DFT-HSE06 gives tetragonal AlMo2 (I4/mcm) a volume of the conventional unit cell of 181.1 Å³, a number of atoms in the cell of 12 and a volume per atom of 15.10 Å³.

DFT-r2SCAN gives tetragonal CaF8Li2Zr (I-4) a volume of the conventional unit cell (24 atoms) of 273.6 Å³.

DFT-PBE gives orthorhombic Ga3Ni5Pb2 (Cmcm) a volume of the conventional unit cell of 613.6 Å³ and a number of atoms in the cell of 40.

LAK gives trigonal O2Sc2Te (P-3m1) a volume of the conventional unit cell of 81.96 Å³ and a number of atoms in the cell of 5.